SnSr₂Se₃ (Pnma) was studied in r2SCAN+rVV10, where its density equals 4.95 g/cm^3, its signed distance to the hull of all other phases (positive above) equals 29 meV per atom and its energy of cohesion equals 4.30 eV per atom. Cu₂Na₄OTe₂ (I4/mmm) was studied in r²SCAN, where its density equals 2.63 g/cm^3, its signed distance to the hull of all other phases (positive above) equals 371 meV per atom and its energy of cohesion equals 2.78 eV per atom.